## TiVW2 in Fm-3m
r2SCAN meta-GGA results
average volume per atom: 15.1 Å3/atom

## AgSO3F (silver(I) fluorosulfate) in P2_1, no. 4, point defect O_{F}, 2a site at (0.26, 0.12, 0.53)
r²SCAN with HSE06 band edges results
remark: further charges may be stable
number of unpaired electrons per defect of charge 0: 1
number of unpaired electrons per defect of charge -1: 0.00

## Sr5O4Se in C2/m, no. 12
DFT (PBEsol) results
heat of formation: -2.56 eV per atom

## YAuSn intermetallic in P6_3mc, no. 186
PBEsol + SOC results
ωp: 1.7 eV
Fermi velocity vF (rms): 0.40 ×10⁶ m/s
N(EF) for both spins: 0.16 per eV per atom
electron-phonon interaction constant λel-ph: 0.11
transport EPC parameter: 0.13
phonon energy at 50% of the integrated transport EPC strength λtr: 9.8 meV

## Nb2Ir2GaBi intermetallic in I-42d, no. 122
r2SCAN meta-GGA results
average net Bader charge per Nb atom: 1.40 e
average net Bader charge per Ir atom: -1.62 e
average net Bader charge per Ga atom: 0.37 e
average net Bader charge per Bi atom: 0.07 e

## CrPd5Pt2 intermetallic in Pbam, no. 55
r2SCAN meta-GGA results
principal component of the electric field gradient at the chromium site: 0.93 ×10²¹ V/m²
magnitude of e²qQ/h at the Cr site: 3.36 MHz
highest Cr NQR frequency: 1.80 MHz

## AcB2O4Br in P-1, no. 2
r2SCAN meta-GGA results
principal component of the electric field gradient at the actinium site: -20.7 ×10²¹ V/m²
Ac-site field-gradient asymmetry parameter: 0.46
principal component of the electric field gradient at the bromine site: -7.48 ×10²¹ V/m²
Br-site field-gradient asymmetry parameter: 0.78
magnitude of e²qQ/h at the Br site: 55.9 MHz
highest Br NQR frequency: 30.6 MHz

## L11 silver antimony telluride
r²SCAN + SOC results
remark: The undoped crystal's own electrons and holes change the coefficient by 10 μV/K or more up to 10²¹ per cm³ at 300 K, up to 10²¹ at 600 K and up to 10²¹ at 900 K, and the second set's often at heavier doping and lower temperature too. Those values hang on the overlap, and on giving electrons and holes the same relaxation time. r2SCAN can close a real gap. HSE06 gives these bands no gap
ni at 300 K: 5e+20 per cm³
ni at 600 K: 5.6e+20 per cm³
ni at 900 K: 6.4e+20 per cm³

## Pd3Te4 (palladium telluride) in P-3m1, no. 164
r2SCAN meta-GGA results
density: 8.53 g cm⁻³
energy relative to competing phases: 22 meV/atom
cohesive energy Ec: 3.39 eV per atom
density of states at the Fermi energy: 0.49 per eV per atom

## Ta4Ti2SnPb intermetallic in C2, no. 5
r2SCAN meta-GGA results
mean separation ⟨d⟩ between titanium and its 14 closest neighbors: 3.090 Å
mean separation ⟨d⟩ between tantalum and its 14 closest neighbors: 3.080 Å

## Lu6WO12 (lutetium tungsten oxide) in R-3, no. 148
r2SCAN meta-GGA results
heat of formation: -3.60 eV per atom

## WRu5 in P-62m
r2SCAN meta-GGA results
remark: metallic, and in good metals electrons carry most of the heat
κel at 300 K from the Wiedemann–Franz relation: 45 W/m-K
B/G: 1.71
vl: 6.60 km s⁻¹
transverse elastic wave velocity vt: 3.78 km s⁻¹
average acoustic velocity: 4.20 km s⁻¹
Debye temperature θD: 521 K
amorphous limit of the lattice thermal conductivity: 1.4 W/m-K

## BaAu2Cu3 intermetallic in P6/mmm, no. 191
DFT (PBEsol) results
lowest optical phonon frequency at Γ (imaginary shown as negative): 51.87 cm^-1
phonon-limited basal-plane resistivity at 300 K: 22.30 micro-ohm cm
phonon resistivity ρph parallel to c at T = 300 K: 9.501 micro-ohm cm
total EPC strength λ: 0.360
electron mean free path at 300 K: 9.093 nm

## Ru2AuGa4 intermetallic in I4/mmm, no. 139
HSE06 hybrid DFT results
remark: without LO-TO splitting
highest phonon wavenumber at q = 0 (without LO–TO splitting): 246 cm^-1

## Sr2Hf3S8 (strontium hafnium sulfide) in C2/m, no. 12, at a temperature of 600 K
r²SCAN+rVV10 results
κph: 1.8 W/m-K
lattice contribution to thermal conductivity in the isotopically pure limit: 1.8 W/m-K
lattice thermal conductivity including grain-boundary scattering (100 nm grains): 1.3 W/m-K
thermal diffusivity α (lattice only): 1.1 mm²/s
constant-volume volumetric heat capacity ρc_v: 1.61 MJ/(m³ K)
heat-capacity-weighted mean anharmonic linewidth relative to frequency (%): 4.4

## Ba4Mg(CN2)4F2 in P2_1/c, no. 14
r2SCAN meta-GGA results
maximum polar-mode LO frequency ωLO: 2135 cm^-1

## SrGe2O5 in Cmce, no. 64, at a temperature of 600 K
r2SCAN meta-GGA results
lattice thermal conductivity along the a axis: 2.7 W/m-K
phonon thermal conductivity along b: 1.7 W/m-K
lattice thermal conductivity κl in the c direction: 1.2 W/m-K

## Sn3WO6 (tin tungsten oxide) in C2/c, no. 15
r²SCAN+rVV10 and r²SCAN results
frequency ω of the strongest infrared-active mode: 454 cm^-1
integrated molar absorption coefficient of the strongest IR band: 1096 km/mol
total infrared intensity: 11988 km/mol
maximum polar-mode LO frequency ωLO: 905 cm^-1

## SrFeRuO6 (strontium iron ruthenium oxide) in P312, no. 149, (11-22) facet, O-terminated, with 2 O beneath, from the bulk band edges
r²SCAN+U results
surface IP: 6.04 eV

## Ba2Ga2SiO7 in P2_1, no. 4, free carriers (electrons)
HSE06 + SOC results
Seebeck coefficient at 900 K and a carrier concentration of 1e+18 cm⁻³: -522 μV K⁻¹
Seebeck coefficient at 900 K and a carrier concentration of 1e+19 cm⁻³: -326 μV K⁻¹
Seebeck coefficient at 900 K and a carrier concentration of 1e+20 cm⁻³: -146 μV K⁻¹

## ZrTi2CdIn2 intermetallic in I4/mmm, no. 139
PET-OMat-S (machine-learned potential) results
Voigt–Reuss–Hill shear modulus: 41.01 GPa
VRH Young's modulus: 106.7 GPa
elastic stiffness c11: 125.1 GPa
elastic stiffness c12: 68.73 GPa
elastic stiffness c13: 75.20 GPa
elastic stiffness c33: 115.3 GPa

## GaHf3N2 (gallium hafnium nitride) in P6_3/mmc, no. 194
r2SCAN meta-GGA results
average net Bader charge per Ga atom: -1.09 e
average net Bader charge per Hf atom: 1.69 e
average net Bader charge per N atom: -1.99 e

## P6/mmm CoSn(20-21) on I4/m Zr5Te4(110)
r²SCAN+rVV10 results
W_sep: 1.24 J/m²
minimum distance across the interface d_min: 2.43 Å
contact potential: 1.12 eV

## GeTa3C3Sn in Amm2, no. 38
PET-MAD-S 1.6 (machine-learned potential) results
average volume per atom: 17.0 Å3/atom

## LiBeN (lithium beryllium nitride) in P2_1/c, no. 14, point defect S_{N}, growth conditions most conducive to defect formation
r²SCAN with HSE06 band edges results
energy of defect formation with the Fermi level at the gap centre: 2.63 eV

## InAl2As2Bi in P3m1
r2SCAN meta-GGA results
lowest optical phonon frequency at Γ (imaginary shown as negative): 36.53 cm^-1

## NaPb2PuCl8 (sodium lead plutonium chloride) in P2/m, no. 10
r²SCAN+rVV10 results
effective mass of electrons in the [101] direction: 3.6 mₑ

## CaLaNi2 in Amm2
r2SCAN meta-GGA results
bulk resistivity times mean free path along the axis where the product is largest: 21.8 ×10⁻¹⁶ Ω m²

## Li4TiO4 (lithium orthotitanate) in Cmcm, no. 63
r2SCAN meta-GGA results
calculated direct gap Eg^dir: 5.20 eV

## Sc4GeAs2S in P2/m, no. 10
r2SCAN meta-GGA results
L*: 70
redness (a*): 0.00
color parameter b*: 1
chroma (C*ab): 1

## AgGaTe2 in I-42d, temperature: 300
Boltzmann equation in r²SCAN+rVV10 results
average κ_lat (r2SCAN+vdW, 300 K): 1.56 W/m-K
minimum over directions of the lattice thermal conductivity κl at 300 K from r2SCAN Boltzmann transport: 1.52 W/m-K
lattice thermal conductivity anisotropy ratio κ_max/κ_min at 300 K (BTE, r2SCAN): 1.04
mean relative phonon linewidth at 300 K (BTE, r2SCAN): 3.33 %
relative coherence contribution to the lattice thermal conductivity at 300 K (BTE, r2SCAN): 5.81 %
expt.: thermal conductivity 1 W/(m K) (chalcopyrite, 300 K)

## MnF5 (manganese fluoride) in P2_1, no. 4, (001) facet, terminated by half a plane of F, with F, Mn, half a plane of F and F beneath
r²SCAN+rVV10 results
remark: The electron affinity lies outside the usual range, so it may be wrong
calculated electronic band gap of the surface: 0.37 eV